| Compound | Symmetry | Method | Remark | Net magnetic moment [μB/atom] |
|---|---|---|---|---|
| Ag2ZnIn2S5 | Cm | HSE06 hybrid DFT | - | 0.00 |
| Ti₅O₂ | C2/c | r2SCAN meta-GGA | - | 0.00 |
| CaCu₂F₉ | P321 | r2SCAN meta-GGA | - | 0.00 |
| WOs₃ | P6₃/mmc | r2SCAN meta-GGA | - | 0.00 |
| V₅Cr₄Fe | P4/mmm | r2SCAN meta-GGA | - | 0.25 |
| Ni5Zn4Ge2 | Immm | r2SCAN meta-GGA | - | 0.00 |
| Cu3SbTe4 | Pmn21 | r2SCAN meta-GGA | - | 0.00 |
| K₂PaCl₆ | C2/m | r²SCAN+rVV10 | - | 0.11 |
| LuCo2Ge2 | I4/mmm | r2SCAN meta-GGA | - | 0.00 |
| Pt₂Fe₅Pd | I4/mmm | HSE06 hybrid DFT | doubtful: it relaxed to a cell whose proportions differ from the given one's by over 8% | 2.19 |
| TbNi₂Ir₃ | P6/mmm | r2SCAN meta-GGA | 4f moments left out | 0.00 |
| CrPd₈ | I4/mmm | r2SCAN meta-GGA | - | 0.00 |
| Zn₂SnS₂Cl₄ | P4₂/nmc | r²SCAN+rVV10 | - | 0.00 |
| Co₂Si | P6̄2m | r²SCAN+rVV10 | - | 0.68 |
| Na₂MnH₆ | Fm3̄m | r2SCAN meta-GGA | - | 0.33 |
| CaV₄O₁₀ | Pmm2 | r2SCAN meta-GGA | - | 0.00 |
| SrAg2MnV2O8 | C2/c | r²SCAN+U | - | 0.36 |
| Sr₅V₃O₁₃ | P6̄ | r2SCAN meta-GGA | - | 0.00 |
| Al2VS4 | R-3m | r²SCAN+rVV10 | - | 0.00 |
| Er₂SeS₂ | Immm | HSE06+D3 | 4f moments left out | 0.00 |
| ScInS₃ | Cmc2₁ | vdW-DF-cx | - | 0.00 |
| YZrCo₄ | F4̄3m | r2SCAN meta-GGA | - | 0.60 |
| ZnTeO₄ | P2/c | r2SCAN meta-GGA | - | 0.00 |
| PtHf₅Zr₆S₂₄ | P3̄1m | HSE06+D3 | - | 0.00 |